DFT results

| Compound | Symmetry | Theory | Result |
|---|---|---|---|
| SnBeP2 | P-4m2, No. 115 | DFT (r2SCAN) | cell volume (Z = 1) 80.20 Å³; volume per atom 20.05 Å³ |
| Mg5S3Se2 | Immm, No. 71 | hybrid DFT (HSE06) | unit cell volume (20 atoms) 373.2 Å³ |